First-principles data

## AuScO2 (R-3m)
r2SCAN + spin-orbit coupling results
spin splitting of the valence band: 0.00 meV
valence-band spin-splitting coefficient α: 0.00 eV Å
conduction-band spin splitting Δc: 0.00 meV
conduction-band spin-splitting coefficient α: 0.00 eV Å

## Rb2Sc2In2O7 (P-31m, no. 162)
r2SCAN + spin-orbit coupling results
spin splitting of the valence band: 0.00 meV
valence-band spin-splitting coefficient α: 0.00 eV Å
conduction-band spin splitting Δc: 0.00 meV
conduction-band spin-splitting coefficient α: 0.00 eV Å